With r2SCAN+rVV10, we obtain for non-crystalline Si$_{65}$H$_{25}$O$_{10}$ (mass density 1.950 g cm⁻³) (remark: a learned potential made the glass) a Young's modulus (Y) of 63.573 GPa, an average CN of 3.726, a mean bond length of 2.243 angstrom, a formation energy of -0.249 eV/atom and a pressure (p) of 0.319 GPa.

With r2SCAN+rVV10, we obtain for non-crystalline C$_{0.94}$H$_{0.06}$ (mass density 3.468 g cm⁻³) (remark: a learned potential made the glass) a Young's modulus (Y) of 975.291 GPa, an average CN of 3.900, a mean bond length of 1.508 angstrom, a formation energy of 0.596 eV/atom and a pressure (p) of 36.528 GPa.

With r2SCAN+rVV10, we obtain for non-crystalline N$_{54}$Si$_{46}$ (mass density 3.144 g cm⁻³) (remark: a learned potential made the glass) a Young's modulus (Y) of 276 GPa, a mean bond length of 1.779 angstrom, a formation energy of -0.972 eV/atom and a pressure (p) of 1.7 GPa.